First-principles data

scandium indium sulfide Sc2InS (#166) by DFT-PBEsol => K0 82 GPa
NdSb5O12 (R-3m) by DFT-r2SCAN => K0 99 GPa
barium titanium nitride BaTiN2 (#129) by WC => K0 116 GPa
Mg5PdAu6 intermetallic (#71) by DFT-r2SCAN => K0 103 GPa